When CaLa3Pt3 [R-3] is calculated with r2SCAN, the average interband contribution to Im(ε) in the 800–2500 nm range is 34.
We ran r2SCAN on monoclinic Sr2Pd6GeSb [C2/m] and found that its average interband contribution to Im(ε) in the 800–2500 nm range is 25.
We ran r2SCAN+rVV10 on monoclinic CaLa2YAs4 [P2/m] and found that its average interband contribution to Im(ε) in the 800–2500 nm range is 12.
We ran r2SCAN on tetragonal Hf2Ag [I4/mmm] and found that its average interband contribution to Im(ε) in the 800–2500 nm range is 30.
We ran r2SCAN on Fe2Pd3Cu [P4/mmm] and found that its average interband contribution to Im(ε) in the 800–2500 nm range is 27.
We ran r2SCAN on orthorhombic LuNiAl4 [Cmcm] and found that its average interband contribution to Im(ε) in the 800–2500 nm range is 38.
We ran r2SCAN on Zr3NiRu2Ga3 [P-62m] and found that its average interband contribution to Im(ε) in the 800–2500 nm range is 37.
When Y2Rh3Ir3B4 [P2/m] is calculated with r2SCAN, the average interband contribution to Im(ε) in the 800–2500 nm range is 29.